HSE predicts that AlHgSSb (R3m) has a calculated bandgap energy of 0.43 eV.
r²SCAN predicts that AlCa2GaPd2 (Ibam) has a plasma energy ħω_p of 4.98 eV, a r.m.s. Fermi speed of 6.37 ×10⁵ m/s, a resistivity–mean free path product (ρλ) of 13.5 ×10⁻¹⁶ Ω m², a minimum plasma energy ħω_p of 2.58 eV, a plasma frequency along the direction where it is highest of 5.83 eV and a ρλ product along the best axis of 10.0 ×10⁻¹⁶ Ω m².